Calculated properties

formula  space group  system  theory  remark  result
Pt3YP  I4mm  -  r2SCAN meta-GGA  -  mean Bader charge on yttrium atoms 1.89 e; mean Bader charge on platinum atoms -0.66 e; mean Bader charge on phosphorus atoms 0.10 e
Ga2CoMn3V2  R3m  -  r2SCAN meta-GGA  -  compression modulus 113 GPa
Nb2MoRh9  P4/mmm  -  r2SCAN meta-GGA  -  average interband ε₂ between 800 and 2500 nm 49
In3RhMg3  P63/mmc  -  r2SCAN meta-GGA  -  hyperbolic spectral bandwidth Δ(ħω) 0.00 eV; average interband ε₂ between 800 and 2500 nm 46
Hf2TiPd3  Cmmm  -  r2SCAN meta-GGA  -  ħω_p 4.40 eV; vF,rms 4.27 ×10⁵ m/s; ρλ 11.5 ×10⁻¹⁶ Ω m²; plasma frequency along the direction where it is lowest 4.08 eV; maximum plasma frequency 4.70 eV; ρ0λ along the best axis 10.6 ×10⁻¹⁶ Ω m²
ZrSi2O6  C2/c  oxygen self-interstitial, defect formation energy minimized over growth conditions  r2SCAN with HSE06 band edges  -  midgap formation energy 2.71 eV
PtRh3Ca2As4  P-4m2  -  r2SCAN meta-GGA  -  N(EF) including spin-orbit coupling 0.58 per eV per atom
SrCaAg2  Amm2  -  r2SCAN meta-GGA  metallic, and in good metals electrons carry most of the heat  κe (Wiedemann–Franz, 300 K) 53 W/mK; ratio of bulk modulus to shear modulus 2.21; longitudinal wave speed cL 3.33 km s⁻¹; transverse elastic wave velocity vt 1.77 km s⁻¹; Debye sound velocity vD 1.97 km s⁻¹; θD 191 K; lower limit of lattice thermal conductivity 0.40 W/mK
Fe3Y4C5  C2/m  -  r2SCAN meta-GGA  -  ρ 5.31 g/cm³
(010)-oriented InSr5 surface  Pnma  -  RPBE  -  DFT-RPBE adsorption energy E_ads of N -1.10 eV
Ta2Zr  Fd-3m  -  r2SCAN meta-GGA  -  reflectance at a wavelength of 450 nm 62 %; reflectance at a wavelength of 550 nm 58 %; reflectance at a wavelength of 633 nm 54 %; reflectance at a wavelength of 650 nm 54 %
SnCuHo3S7  P63  -  HSE06 hybrid DFT  -  high-frequency dielectric constant 6.70; refraction index 2.59; birefringence 0.005; reflectance in the transparent region below the gap 0.196; electronic polarisability 39.5 Å³ per formula unit
Ge3TeSe2  P21/m  holes  HSE06+SOC  -  Seebeck coefficient at 600 K and a carrier concentration of 1e+18 cm⁻³ 97 μV K⁻¹; Seebeck coefficient at 600 K and a carrier concentration of 1e+19 cm⁻³ 336 μV K⁻¹; Seebeck coefficient at 600 K and a carrier concentration of 1e+20 cm⁻³ 154 μV K⁻¹; Seebeck coefficient at 600 K and a carrier concentration of 1e+21 cm⁻³ 34 μV K⁻¹
A-site-ordered perovskite strontium copper titanate  -  -  r2SCAN meta-GGA  -  electron band mass 2.00 m_e
LuNaSb2O6  R3  -  r2SCAN+D3(BJ)-ATM  -  lowest zone-center optical phonon frequency (negative if imaginary) 96.63 cm⁻¹; average ε∞ 4.260; n_avg (long-wavelength limit, mean over directions) 2.064; optical anisotropy Δn (ne − no) 0.002
BiSnY  Cmcm  -  r2SCAN+rVV10  -  formation enthalpy -0.70 eV per atom
Hf4Ca3SrO12  Pm  vacant oxygen site, Wyckoff position 1b at (0.09, 0.5, 0.49), most favourable chemical potential limit for the defect  r2SCAN with HSE06 band edges  further charges may be stable  E_f(q = +2, EF = E_VBM) -6.95 eV; E_f(q = +1, EF = E_VBM) -3.30 eV; E_f(q = 0, EF = E_VBM) 1.24 eV
CuBaAs  P63/mmc  -  DFT (PBEsol)  -  formation enthalpy -0.76 eV per atom
AgRb2F5  P4/mmm  -  SevenNet-l3i5 (machine-learned potential)  -  lowest zone-center optical phonon frequency (negative if imaginary) 40.30 cm⁻¹
Ga13Al3  P1  -  r2SCAN meta-GGA  -  occupation n_4s per Ga atom 1.2; centre of gravity of the occupied Ga 4s states with respect to the Fermi energy -5.72 eV; occupation n_4p per Ga atom 1.9; centre of gravity of the occupied Ga 4p states with respect to the Fermi energy -4.20 eV; occupation n_3p per Al atom 1.8; centre of gravity of the occupied Al 3p states with respect to the Fermi energy -4.70 eV
Tl4Pb2Bi  Immm  -  r2SCAN meta-GGA  -  theoretical energy band gap 0.00 eV
AlGaRu2  P4/mmm  -  DFT-LDA  -  second-order elastic constant C13 180.9 GPa; second-order elastic constant C33 353.6 GPa; second-order elastic constant C44 136.0 GPa; Poisson's ratio (Voigt–Reuss–Hill average) 0.294; longitudinal sound velocity vl (polycrystalline) 6.401 km s⁻¹; polycrystalline transverse sound velocity 3.456 km s⁻¹
NbOI2Br  C2  -  r2SCAN+rVV10  -  hydrostatic pressure coefficient of the energy gap -33.2 meV/GPa; theoretical dE_g/d ln V 0.50 eV; theoretical direct band gap deformation potential ∂Eg,dir/∂ln V 0.87 eV; hydrostatic bulk modulus 14.9 GPa
Ta2Sn  I4/mmm  -  r2SCAN meta-GGA  -  shortest Ta–Ta distance 2.87 Å; minimum tantalum–tin bond distance d_min 2.96 Å